Computed values

With r2SCAN+D3(BJ), we obtain for Ga2TeSe (P-6m2) (P-6m2 order with 0% unlike pairs) a relative energy taking the P-6m2 atomic ordering with 33% unlike-species pairs as zero of 0.392 meV/atom.